Computed values

With HSE06, we obtain for Br$_4$CaLi$_2$ (C2/m) a unit-cell edge length a of 13.93 Å, a b-axis lattice constant of 4.311 Å, a unit-cell parameter c of 7.087 Å, a theoretical density of 3.002 g cm⁻³, a ⟨d$_{NN}$⟩ of 2.566 Å and a β (conventional cell) of 103.8 °. With r2SCAN, we obtain for SnSi4 (Cm) a unit-cell edge length a of 6.925 Å, a b-axis lattice constant of 20.08 Å and a unit-cell parameter c of 4.001 Å. In experiments on SnS (herzenbergite, GeS type, Pnma), the density is 5.197 g/cm³ (298 K, X-ray diffraction). With PBEsol, we obtain for SnS (tin monosulfide) (I4/mmm) a unit-cell edge length a of 4.037 Å, a unit-cell parameter c of 12.59 Å, a theoretical density of 4.881 g cm⁻³, a ⟨d$_{NN}$⟩ of 2.594 Å and a shortest distance between tin and a neighbouring atom of 2.594 Å. With r2SCAN, we obtain for Al$_2$GaP$_3$ (I-4m2) a unit-cell edge length a of 3.866 Å, a unit-cell parameter c of 16.38 Å, a theoretical density of 2.938 g cm⁻³, a ⟨d$_{NN}$⟩ of 2.365 Å, a shortest P nearest-neighbour distance of 2.364 Å and a longest P bond length in the first coordination shell of 2.368 Å.